First-principles data

r2SCAN+U+rVV10 predicts that C6H12MnO14P2 in #2 has a volume of the unit cell of 323.8 Å³ and a number of formula units Z of 1. DFT-PBEsol gives CaSn2Te3 in #164 a cell volume (Z = 1) of 189.2 Å³ and a volume per atom of 31.53 Å³. HISS+SOC predicts that AuAl in #198 has a conventional cell volume of 130.3 Å³, a number of atoms in the cell of 8 and a volume per atom of 16.29 Å³. DFT-r2SCAN gives HfTaN2 in #194 a conventional cell volume of 88.16 Å³, a number of atoms in the cell of 8 and a volume per atom of 11.02 Å³. DFT-r2SCAN predicts that Zr2Mn3Fe in #40 has a cell volume of 385.0 Å³ and a number of formula units Z of 4. DFT-r2SCAN gives Mg3GeO5 in P21/m a volume of the conventional unit cell (72 atoms) of 721.4 Å³. HSE12 predicts that HfAuGa in #216 has a volume of the conventional unit cell of 241.7 Å³ and a number of atoms in the cell of 12. DFT-r2SCAN gives Ca2Mg3Au2Ga in #8 a conventional cell volume (16 atoms) of 363.4 Å³ and a volume per atom of 22.71 Å³. DFT-r2SCAN predicts that ordered In0.2Ga0.4Al0.4Sb in #8 has a cell volume V (20 atoms) of 605.5 Å³ and a volume per atom of 30.27 Å³. r2SCAN+U gives Na2Ti2Si2O9 in #60 a volume of the unit cell (60 atoms) of 659.4 Å³ and a volume per atom of 10.99 Å³. optB86b-vdW predicts that (SF3)(BF4) in P213 has a conventional cell volume (36 atoms) of 499.0 Å³ and a volume per atom of 13.86 Å³. DFT-PBE predicts that Hf4NiPd in #125 has a conventional cell volume of 227.3 Å³ and a number of formula units Z of 2. DFT-PBEsol predicts that MgZrAl in #189 has a unit cell volume of 175.5 Å³, a number of atoms in the cell of 9 and a volume per atom of 19.50 Å³. DFT (LDA) predicts that cinnabar mercury(II) telluride in #152 has a cell volume V of 171.5 Å³ and a number of atoms in the cell of 6. TPSSh gives Al5P3As2 in #44 a volume of the unit cell of 429.9 Å³ and a number of formula units Z of 2. r2SCAN+rVV10 gives GeTeS in #14 a unit cell volume of 1467 Å³ and a number of atoms in the cell of 48.